Calculated properties

## lithium scandium plutonium sulfide Li2ScPuS4 [P2/m]
r2SCAN shifted to the HSE06 gap results
589 nm index of refraction with vibration direction approximately normal to (100): 2.48
refractive index for 589 nm light polarised parallel to the b-axis: 2.90
index of refraction at 589 nm for light polarized 8° from the c-axis: 3.11

## α-mercurous molybdate [C2/c]
r2SCAN+rVV10 shifted to the HSE06 gap results
refractive index for 589 nm light polarised parallel to the b-axis: 2.47
refractive index at 589 nm for light polarized at 29° to a: 2.68
index of refraction at 589 nm for light polarized 54° from the c-axis: 3.08

## silver bismuth chromium oxide AgBiCr2O8 [P-3m1]
r2SCAN shifted to the HSE06 gap results
refractive index at 589 nm (E ⊥ c): 2.40
index of refraction for c-polarized light (589 nm): 2.30

## mercury neptunium bromide HgNp2Br6 [P-31m]
r2SCAN+rVV10 shifted to the HSE06 gap results
refractive index at 589 nm (E ⊥ c): 1.95
index of refraction for c-polarized light (589 nm): 1.89

## Tm6BaGe7O24 [P2_1/m]
r2SCAN shifted to the HSE06 gap results
refractive index for 589 nm light polarised parallel to the b-axis: 1.78
index of refraction at 589 nm for light polarized 19° from the c-axis: 1.79
refractive index at 589 nm for light polarized at 35° to a: 1.80

## rubidium uranium bromide RbUBr5 [C2/c]
r2SCAN+U shifted to the HSE06 gap results
index of refraction at 589 nm for light polarized 13° from the c-axis: 1.75
refractive index for 589 nm light polarised parallel to the b-axis: 1.81
refractive index at 589 nm for light polarized at 37° to a: 1.83

## AuLa2As2O [C2/m]
r2SCAN shifted to the HSE06 gap+SOC results
589 nm index of refraction with vibration direction approximately normal to (100): 3.51
refractive index for 589 nm light polarised parallel to the b-axis: 4.00
index of refraction at 589 nm for light polarized 10° from the c-axis: 4.20

## K2InGaO4 [I-4]
r2SCAN shifted to the HSE06 gap results
refractive index at 589 nm (E ⊥ c): 1.79
index of refraction for c-polarized light (589 nm): 1.75

## rubidium thallium tin fluoride RbTlSnF6 [P-31c]
r2SCAN shifted to the HSE06 gap results
refractive index at 589 nm (E ⊥ c): 1.57
index of refraction for c-polarized light (589 nm): 1.59

## vanadyl arsenate [Pnma]
r2SCAN shifted to the HSE06 gap results
refractive index n_a at 589 nm: 2.11
refractive index for 589 nm light polarised parallel to the b-axis: 2.08
index of refraction for c-polarized light (589 nm): 2.13

## CrV3Sb2(PO4)6 [P1]
r2SCAN+U shifted to the HSE06 gap results
refractive index at 589 nm for light polarized at 45° to b: 1.79
refractive index at 589 nm for light polarized at 14° to a: 1.81
589 nm index of refraction with vibration direction nearly normal to (001): 1.89

## cesium lead yttrium bromide CsPbYBr6 [P312]
r2SCAN shifted to the HSE06 gap+SOC results
refractive index at 589 nm (E ⊥ c): 1.92
index of refraction for c-polarized light (589 nm): 1.87